First-principles data

1. AlIn3P2Sb2 (Cmm2, no. 35): r2SCAN cell volume V 459.0 Å³, number of formula units Z 2, volume per atom 28.69 Å³
2. ClCr2N (P3m1, no. 156): PET-OMat-S (machine-learned potential) unit-cell volume 56.39 Å³, number of atoms in the cell 4, volume per atom 14.10 Å³
3. Au2CaSi2 (Fmmm, no. 69): PET-MAD-S 1.6 (machine-learned potential) conventional cell volume 379.4 Å³, number of atoms in the cell 20
4. Ag8Al (I4/mmm): r2SCAN cell volume V (18 atoms) 306.2 Å³, volume per atom 17.01 Å³
5. MoSi4W (C2/m, no. 12): PBEsol unit cell volume 159.6 Å³, number of atoms in the cell 12, volume per atom 13.30 Å³
6. PbNb6Se16 (Amm2): r2SCAN volume of the conventional unit cell (Z = 2) 1218 Å³
7. BeS (P-3m1, no. 164): r²SCAN+D3(BJ) cell volume (4 atoms) 62.34 Å³
8. CdMgTe2 (P3m1, no. 156): PBEsol unit cell volume 135.3 Å³, number of formula units Z 1
9. AlO6TeY (P-31c, no. 163): r2SCAN volume of the unit cell (18 atoms) 213.5 Å³
10. β-O3PbTe: r2SCAN unit cell volume 345.2 Å³, number of atoms in the cell 20
11. N2RuWZr (R3m, no. 160): SG4 volume of the unit cell (hexagonal axes) 177.0 Å³, number of atoms in the cell 15
12. AlAs3Ga3P (R3m, no. 160): PBEsol unit-cell volume (hexagonal axes) 529.8 Å³, number of atoms in the cell 24
13. Mn4Pd8MgInBi2 (C2/m): PBEsol unit cell volume (Z = 2) 520.1 Å³
14. Au (Fm-3m): PBE+D3 unit-cell volume 68.62 Å³, number of atoms in the cell 4, volume per atom 17.15 Å³
15. O8Sn7Zn (Pmm2, no. 25): PET-OMat-S+D3(BJ) (machine-learned potential) cell volume 274.5 Å³, number of atoms in the cell 16
16. C4HfV2W (C2/m, no. 12): r2SCAN cell volume V (16 atoms) 162.4 Å³, volume per atom 10.15 Å³